Computed values

We ran r²SCAN on Mg2MnRh3 in Cmmm and found that its energy above hull is 0.0 meV/atom, its cohesive energy is 4.30 eV/atom, its states at Fermi level is 0.47 per eV per atom, its unenhanced Sommerfeld coefficient is 6.66 mJ/(mol K²) and its density is 7.93 g/cm³. We ran r²SCAN on AuZn8 in I4/mmm and found that its energy above hull is 47 meV/atom, its cohesive energy is 1.72 eV/atom, its states at Fermi level is 0.30 per eV per atom, its unenhanced Sommerfeld coefficient is 6.39 mJ/(mol K²), its density is 9.15 g/cm³ and its formation energy with spin-orbit coupling is -0.038 eV/atom. When SrPd2Pt in R-3m is calculated with r²SCAN, the energy above hull is 59 meV/atom, the cohesive energy is 4.51 eV/atom, the states at Fermi level is 0.76 per eV per atom, the unenhanced Sommerfeld coefficient is 7.16 mJ/(mol K²), the density is 10.64 g/cm³ and the formation energy with spin-orbit coupling is -0.574 eV/atom. When Y3Mg2Au3 in P63/mcm is calculated with r²SCAN, the energy above hull is 27 meV/atom, the cohesive energy is 4.02 eV/atom, the states at Fermi level is 0.66 per eV per atom, the unenhanced Sommerfeld coefficient is 12.40 mJ/(mol K²), the density is 8.12 g/cm³ and the formation energy with spin-orbit coupling is -0.798 eV/atom. We ran r²SCAN on Mg8Ir in I4/mmm and found that its energy above hull is 91 meV/atom, its cohesive energy is 2.41 eV/atom, its states at Fermi level is 0.33 per eV per atom, its unenhanced Sommerfeld coefficient is 6.93 mJ/(mol K²), its density is 3.58 g/cm³ and its formation energy with spin-orbit coupling is -0.088 eV/atom. When Ta2Cr3Cu in P63/mmc is calculated with r²SCAN, the energy above hull is 114 meV/atom, the cohesive energy is 4.93 eV/atom, the states at Fermi level is 0.92 per eV per atom, the unenhanced Sommerfeld coefficient is 12.96 mJ/(mol K²), the density is 11.82 g/cm³ and the formation energy with spin-orbit coupling is 0.107 eV/atom. We ran r²SCAN on RhPdSn2 in Pmc21 and found that its energy above hull is 0.0 meV/atom, its cohesive energy is 4.53 eV/atom, its states at Fermi level is 0.31 per eV per atom, its unenhanced Sommerfeld coefficient is 2.96 mJ/(mol K²), its density is 9.75 g/cm³ and its formation energy with spin-orbit coupling is -0.505 eV/atom. We ran r²SCAN on CaAlF6 in Fm-3m and found that its energy above hull is 138 meV/atom, its cohesive energy is 4.76 eV/atom, its states at Fermi level is 1.06 per eV per atom, its unenhanced Sommerfeld coefficient is 20.08 mJ/(mol K²) and its density is 2.29 g/cm³. We ran r²SCAN on La2Y2Ge2O in I4/mmm and found that its energy above hull is 1 meV/atom, its cohesive energy is 5.41 eV/atom, its states at Fermi level is 0.42 per eV per atom, its unenhanced Sommerfeld coefficient is 7.00 mJ/(mol K²) and its density is 5.97 g/cm³. We ran r²SCAN+rVV10 on Nb4MoS10 in R3m and found that its energy above hull is 15 meV/atom, its cohesive energy is 5.42 eV/atom, its states at Fermi level is 0.44 per eV per atom, its unenhanced Sommerfeld coefficient is 15.6 mJ/(mol K²) and its density is 4.51 g/cm³. We ran r²SCAN on Ti3NbGa2N2 in P3m1 and found that its energy above hull is 63 meV/atom, its cohesive energy is 5.67 eV/atom, its states at Fermi level is 0.48 per eV per atom, its unenhanced Sommerfeld coefficient is 9.12 mJ/(mol K²) and its density is 6.37 g/cm³. When Ir3PdSn4 in P2/m is calculated with r²SCAN, the energy above hull is 0.0 meV/atom, the cohesive energy is 5.14 eV/atom, the states at Fermi level is 0.40 per eV per atom, the unenhanced Sommerfeld coefficient is 7.44 mJ/(mol K²), the density is 12.26 g/cm³ and the formation energy with spin-orbit coupling is -0.307 eV/atom. We ran r²SCAN+rVV10 on Zr5P2Te4 in R-3m and found that its energy above hull is 26 meV/atom, its cohesive energy is 5.55 eV/atom, its states at Fermi level is 0.27 per eV per atom, its unenhanced Sommerfeld coefficient is 6.9 mJ/(mol K²), its density is 6.60 g/cm³ and its formation energy with spin-orbit coupling is -1.275 eV/atom. When La6As3P2Se in C2/m is calculated with r²SCAN+rVV10, the energy above hull is 7 meV/atom, the cohesive energy is 5.64 eV/atom, the states at Fermi level is 0.20 per eV per atom, the unenhanced Sommerfeld coefficient is 5.6 mJ/(mol K²) and the density is 5.80 g/cm³. When BaCa5Mg6 in Cmmm is calculated with r²SCAN, the energy above hull is 41 meV/atom, the cohesive energy is 1.95 eV/atom, the states at Fermi level is 0.84 per eV per atom, the unenhanced Sommerfeld coefficient is 23.8 mJ/(mol K²) and the density is 2.03 g/cm³. We ran r²SCAN on Ca2Au3Zn in Pmm2 and found that its energy above hull is 23 meV/atom, its cohesive energy is 3.36 eV/atom, its states at Fermi level is 0.46 per eV per atom, its unenhanced Sommerfeld coefficient is 6.42 mJ/(mol K²), its density is 9.13 g/cm³ and its formation energy with spin-orbit coupling is -0.708 eV/atom.